Simulation summary

trigonal SnTiSi₂O₈ (P3)
functional: MS2
remark: doubtful: it includes the strain energy of another functional's geometry
mixing energy relative to TiSiO₄ and SnSiO₄ in the P321 structure: 3.333 meV/atom